Calculated properties

ScTe (scandium monotelluride) (space group P-6m2) by DFT (r2SCAN) -> elastic constant C13 42.47 GPa, elastic constant C33 163.7 GPa, elastic constant C44 56.04 GPa, Poisson's ratio (Hill average) 0.228, longitudinal speed of sound in a polycrystal 4.769 km/s, transverse speed of sound in a polycrystal 2.832 km/s
Mo2SnC (space group P-6m2) by hybrid DFT (HSE06) -> elastic constant C13 133.2 GPa, elastic constant C33 396.5 GPa, elastic constant C44 120.3 GPa, Poisson's ratio (Hill average) 0.282, longitudinal speed of sound in a polycrystal 6.172 km/s, transverse speed of sound in a polycrystal 3.400 km/s
HfRuPdGa (space group I-4m2) by hybrid DFT (HSE06) -> elastic constant C13 160.7 GPa, elastic constant C33 265.3 GPa, elastic constant C44 93.60 GPa, Poisson's ratio (Hill average) 0.323, longitudinal speed of sound in a polycrystal 4.945 km/s, transverse speed of sound in a polycrystal 2.531 km/s
SiBiTe3 (space group R-3) by HSE06+D3(BJ) -> elastic constant C13 18.24 GPa, elastic constant C33 38.82 GPa, elastic constant C44 20.41 GPa, Poisson's ratio (Hill average) 0.249
Al3P2As (space group I-4m2) by hybrid DFT (HSE06) -> elastic constant C13 63.49 GPa, elastic constant C33 130.7 GPa, elastic constant C44 63.05 GPa, Poisson's ratio (Hill average) 0.260, Vickers hardness (empirical estimate) 7.421 GPa, longitudinal speed of sound in a polycrystal 7.307 km/s
Fe6Co4PtNi (space group P4mm) by DFT (PBEsol) -> elastic constant C13 202.8 GPa, elastic constant C33 254.7 GPa, elastic constant C44 140.4 GPa, largest spin moment on one atom 2.894 μB, Poisson's ratio (Hill average) 0.337
V2PtC (space group R3m) by hybrid DFT (HSE06) -> elastic constant C13 184.0 GPa, elastic constant C33 502.6 GPa, elastic constant C44 119.0 GPa, Poisson's ratio (Hill average) 0.297, longitudinal speed of sound in a polycrystal 6.330 km/s, transverse speed of sound in a polycrystal 3.404 km/s
SnPtS4 (space group P-3m1) by rev-vdW-DF2 -> elastic constant C13 21.06 GPa, elastic constant C33 27.22 GPa, elastic constant C44 14.45 GPa, Poisson's ratio (Hill average) 0.238
Sc2S2Se (space group R-3m) by rev-vdW-DF2 -> elastic constant C13 12.78 GPa, elastic constant C33 43.95 GPa, elastic constant C44 10.07 GPa, Poisson's ratio (Hill average) 0.257